compound & symmetry & system & functional & remark & result \\
\hline
Dy₂PbTe₄ & P2/m & - & the study of doping limits (r²SCAN+rVV10, against HSE06's band edges) & - & n-type doping limit below the conduction band minimum 0.52 eV; p-type dopability limit above the valence band edge 0.50 eV \\
CrKP$_2$S$_7$ & C2, #5 & - & HSE06 & - & ion-clamped dielectric constant 4.63; n 2.15; birefringence 0.432; reflectivity below the band gap 0.134; electronic dipole polarizability 34.6 Å³ per formula unit \\
CaCu$_2$O$_4$ (calcium copper oxide) & I4$_1$/a, #88 & Cu interstitial (Cu$_{\mathrm{i}}$) & r²SCAN with HSE06 band edges & - & charge-state transition level (+3/+2) referenced to the VBM 0.03 eV; charge-state transition level (+3/+2) under the CBM 2.24 eV; charge-state transition level (+2/+1) referenced to the VBM 1.32 eV; charge-state transition level (+2/+1) under the CBM 0.95 eV; charge-state transition level (+1/0) referenced to the VBM 2.11 eV; charge-state transition level (+1/0) under the CBM 0.16 eV \\
VWC (vanadium tungsten carbide) & P3m1, #156 & - & r2SCAN & - & ε″ (interband, 3 eV) 20; ε″ (interband, 5 eV) 12 \\
C$_4$H$_{12}$Cl$_9$NW$_3$ & P$\bar{3}$m1, #164 & - & r²SCAN+rVV10 & - & shortest H–C distance 1.09 angstrom; shortest N–C distance 1.50 angstrom; shortest W–Cl distance 2.39 angstrom \\
MnAuTe$_4$ (manganese gold telluride) & P2/m, #10 & - & r²SCAN+rVV10 & - & elastic constant C$_{11}$ 43.5 GPa; elastic constant C$_{12}$ 22.3 GPa; elastic constant C$_{13}$ 15.1 GPa; elastic constant C$_{22}$ 105 GPa; elastic constant C$_{23}$ 21.1 GPa; elastic constant C$_{33}$ 45.8 GPa \\
Al$_3$InAs$_3$Sb(11$\bar{2}$0) surface & P3m1, #156 & thickness t = 4.2 Å & GAM & - & surface electron affinity 3.43 eV \\
Cu$_2$GaSe$_3$ (copper gallium selenide) & Imm2, #44 & - & r2SCAN & - & DOS-weighted average of E − E$_F$ over occupied Se 4p states -3.37 eV \\
Y$_2$CuInS$_4$ (yttrium copper indium sulfide) & Cmcm, #63 & - & r2SCAN & - & shear modulus 31.2 GPa; Young's modulus (Y) 79.3 GPa; Poisson's ratio 0.27; mass density 4.42 g/cm³; inverse volume compressibility 57.3 GPa; elastic anisotropy (universal index) 0.31 \\
Na$_3$LiFeH$_6$ (sodium lithium iron hydride) & R$\bar{3}$m, #166 & - & r²SCAN shifted to the HSE06 gap & - & threshold energy for direct absorption of 1 per micrometer 3.91 eV; calculated excess of the optical onset over the energy gap 0.36 eV; threshold energy for direct absorption of 10 per micrometer 5.56 eV; direct absorption coefficient at 589 nm 0.00 per μm; theoretical maximum power conversion efficiency of a 0.5 μm thick solar cell from direct absorption 0.2 % \\
MnC₆N₆H₈O₂ & C2/m, monoclinic & neutral missing O atom (v_O), 46-site supercell, all Δμ = 0 relative to the elemental phases & r2SCAN & doubtful: it includes the strain energy of another functional's geometry & formation energy E$_f$ 1.89 eV \\
Cr$_2$ZnGeO$_6$ & R3, #146 & - & r²SCAN+U & - & elastic constant C$_{11}$ 378 GPa; elastic constant C$_{12}$ 168 GPa; elastic constant C$_{13}$ 138 GPa; elastic constant C$_{33}$ 329 GPa; elastic constant C$_{44}$ 98.7 GPa; elastic constant C$_{14}$ 6.7 GPa \\
HfO2 & Pca21 & Sc on Hf's site next to interstitial H & r2SCAN & - & charge-state transition level (+1/0) referenced to the VBM -0.09 eV; charge-state transition level (0/−2) referenced to the VBM 3.45 eV \\
KScRu$_2$O$_6$ (potassium scandium ruthenium oxide) & Imm2, #44 & Bi incorporated on the Ru sublattice (Bi$_{\mathrm{Ru}}$), 1 out of 6 & HSE06 & doubtful: the average over energy may be far from the value at the Fermi level itself, and can even change the other way & N(E) within ~0.4 eV of E$_F$ 0.068 states/eV per atom; spin polarisation near the Fermi level -91.51 % \\
Mg$_3$NbCo$_8$ intermetallic & P3m1, #156 & - & r2SCAN & - & logarithmic volume derivative of the magnetic moment 0.95; inverse volume compressibility 139 GPa \\
SnGeO$_2$ & P4mm, #99 & (001)-plane biaxial strain: -4.5%, cell clamped out of plane & HSE12 & - & calculated lowest direct bandgap 2.717 eV \\
MgRu2Si2 & I4/mmm & - & r2SCAN & - & bulk modulus B$_0$ 159 GPa \\
LiNiPO4 & Cmcm & - & r²SCAN+U shifted to the HSE06 gap & - & threshold energy for direct absorption of 1 per micrometer 5.55 eV; calculated excess of the optical onset over the energy gap 0.47 eV; threshold energy for direct absorption of 10 per micrometer 6.03 eV; direct absorption coefficient at 589 nm 0.00 per μm; theoretical maximum power conversion efficiency of a 0.5 μm thick solar cell from direct absorption 0.0 % \\
HfAu$_4$Al intermetallic & Cmmm, #65 & - & PET-MAD-S 1.6 (machine-learned potential) & - & lowest zone-centre optic mode frequency (negative when imaginary) 36.18 cm^-1 \\
MgRu$_2$Sn intermetallic & Fm$\bar{3}$m, #225 & - & r2SCAN & - & absorption cross section per particle volume (C$_{abs}$/V) for a small sphere immersed in water, 400 to 700 nm 18 μm²/μm³; absorption cross section per particle volume (C$_{abs}$/V) for a small sphere immersed in water, 700 to 1350 nm 13 μm²/μm³ \\
HfSnF$_6$ (hafnium tin fluoride) & P2/c, #13 & - & r²SCAN+rVV10 & - & effective mass of electrons in the layer plane 0.85 m0; DOS effective mass m$_d$* of the conduction band 2.5 m0; effective density of states for electrons at room temperature 9.8e+19 cm⁻³; energy distance from the lowest conduction band to the next 0.81 eV; effective mass of a hole (m*$_h$) 1.7 m0; hole effective mass parallel to the layers 1.5 m0 \\
NiSi$_2$(110) (Fm$\bar{3}$m)/CoSn$_2$(100) (I4/mcm) junction & - & - & r²SCAN+rVV10 & - & interfacial work of separation 1.33 J/m^2; closest atomic contact across the interface 2.53 angstrom; ΔΦ (film relative to the substrate) 0.266 eV \\
SrNi2Sn2 & Fddd & - & r2SCAN & - & free-carrier plasma frequency 3.36 eV; v$_F$,rms 4.03 ×10⁵ m/s; ρλ 18.4 ×10⁻¹⁶ Ω m²; lowest Drude plasma frequency 3.11 eV; largest principal plasma frequency 3.63 eV; ρλ along the most favorable axis 15.5 ×10⁻¹⁶ Ω m² \\
Pt$_{0.85}$Mo$_{0.15}$Se$_2$ & P$\bar{3}$m1, #164 & random substitutional alloy & r²SCAN+rVV10 & - & enthalpy of mixing 30.5 meV per atom; mixing enthalpy interaction parameter 0.717 eV per shared site; net spin magnetic moment per atom 0.00 Bohr magnetons per atom; mass density 8.65 g/cm³; excess volume relative to Vegard's law 2.1 % \\